First-principles data

Al2GaS6Sc (C2/c, No. 15)
functional: r²SCAN shifted to the HSE06 gap
refractive index at 589 nm (at 6° from a): 2.57
refractive index at 589 nm (along b): 2.59
refractive index at 589 nm (nearly perpendicular to the ab plane): 2.66

Al6(BO3)5F3 (P63/m)
functional: HSE06
theoretical least direct gap: 8.28 eV
theoretical band gap with spin-orbit coupling: 8.22 eV

Co5HfSc4 (P4/mmm, No. 123)
functional: r²SCAN with spin–orbit coupling
spin magnetisation: 0.13 T

lanthanum orthovanadate (P4/nbm, No. 125)
functional: r2SCAN
rms displacement along one axis at 298 K (La): 0.072 Å
rms displacement along one axis at 298 K (V): 0.072 Å
rms displacement along one axis at 298 K (O): 0.091 Å

argon (R-3m, No. 166), at 2 GPa
functional: HSE06+D3
volume: 30.9 Å³ per atom

B2 NdTl
functional: r2SCAN
superconducting temperature at other mu star without 4f moments (0.10): 0.00 K
superconducting temperature at other mu star without 4f moments (0.16): 0.00 K

P-3m1 MgBe2N2(10-11) on P42/mnm MgF2(101)
functional: r²SCAN+rVV10
work of separation: 0.79 J/m²
shortest distance across: 1.67 Å
interface dipole: -0.09 eV

a-Te–O (33.3 at.% Te and 66.7 at.% O), interstitial nitrogen atom, site-averaged
functional: HSE06
remark: this method failed its lab check; a learned potential made the glass; often metastable
transition level above valence band (-1/-2): 2.69 eV
transition level below conduction band (-1/-2): 1.23 eV